We ran vdW-DF2 on Y2SnS [I4_1/amd, #141] and found that its cell volume V is 443.8 Å³ and its number of atoms in the cell is 16.
When IrAu2Zn8 [Immm] is calculated with r2SCAN, the cell volume V is 333.3 Å³ and the number of formula units Z is 2.